DFT results

When rock-salt CTa (space group Fm-3m) is calculated with PET-MAD-S 1.6 (machine-learned potential), the cell volume V (Z = 4) is 88.78 Å³.
When Ba2Cu2F2STe (space group P4mm) is calculated with DFT-HSE06, the cell volume V is 169.8 Å³, the number of atoms in the cell is 8 and the volume per atom is 21.22 Å³.
We ran DFT-PBEsol on FeTe (space group Cmcm) and found that its cell volume V (8 atoms) is 133.7 Å³.
When Ni2PtPd (space group I4/mmm) is calculated with DFT-PBE, the cell volume V is 106.4 Å³ and the number of formula units Z is 2.
When Ba2SrTi3O9 (space group Amm2) is calculated with MACE-MPA-0+D3(BJ) (machine-learned potential), the cell volume V is 381.8 Å³ and the number of formula units Z is 2.
When ZnCdHg2Te4 (space group P-42m) is calculated with DFT-PBEsol, the cell volume V is 261.3 Å³ and the number of formula units Z is 1.
We ran DFT-r2SCAN on O32TcV8Y7 (space group I-4) and found that its cell volume V (Z = 2) is 1119 Å³.
We ran DFT-r2SCAN on As2Ga2InSb (space group Cm) and found that its cell volume V (12 atoms) is 318.9 Å³.
When ClEuF (space group P4/nmm) is calculated with DFT-r2SCAN, the cell volume V is 116.5 Å³ and the number of formula units Z is 2.
When AsGaInP (space group Pmm2) is calculated with PET-MAD-S 1.6+D3(BJ) (machine-learned potential), the cell volume V is 95.31 Å³ and the number of formula units Z is 1.
We ran DFT-PBE on CNZr2 (space group R-3m) and found that its cell volume V (hexagonal axes, 12 atoms) is 151.2 Å³.
When S3TeW2 (space group P2/m) is calculated with r²SCAN+D3(BJ), the cell volume V is 237.4 Å³ and the number of atoms in the cell is 12.
When Nb3Co (space group Fm-3m) is calculated with DFT (LDA), the cell volume V (Z = 4) is 243.0 Å³.
We ran AM05 on FLaLuNSe (space group C2/m) and found that its cell volume V is 405.2 Å³ and its number of atoms in the cell is 20.
We ran PET-OMat-S (machine-learned potential) on Ag3Ge (space group Pm-3m) and found that its cell volume V is 71.74 Å³ and its number of atoms in the cell is 4.
We ran SevenNet-l3i5 (machine-learned potential) on Al2Cu5Zn (space group Cmmm) (remark: doubtful: it relaxed to a cell whose proportions differ from the given one's by over 8%) and found that its cell volume V (16 atoms) is 204.8 Å³.
We ran DFT-r2SCAN on Al4As6B3N (space group R3m) and found that its cell volume V (hexagonal axes) is 720.2 Å³ and its number of atoms in the cell is 42.
We ran DFT-r2SCAN on Cu6MnCm4S10 (space group P-1) and found that its cell volume V (21 atoms) is 386.6 Å³.
We ran DFT-r2SCAN on Cd5S4Se (space group R3m) and found that its cell volume V (hexagonal axes) is 781.5 Å³ and its number of atoms in the cell is 30.
We ran SevenNet-l3i5 (machine-learned potential) on wurtzite InN (space group P63mc) and found that its cell volume V (Z = 2) is 64.45 Å³.
When Cu2Si (space group P-62m) is calculated with N12, the cell volume V (9 atoms) is 109.7 Å³.
When ClNa3O4Te (space group P-43m) is calculated with MACE-MPA-0 (machine-learned potential), the cell volume V (Z = 1) is 164.8 Å³.
We ran DFT-PBEsol on beta-cristobalite O2Si (space group I-42d) and found that its cell volume V is 184.0 Å³, its number of atoms in the cell is 12 and its volume per atom is 15.33 Å³.
We ran r²SCANh on Rb4Hf4Ge3O16 (space group Pc) and found that its cell volume V is 1086 Å³, its number of atoms in the cell is 54 and its volume per atom is 20.11 Å³.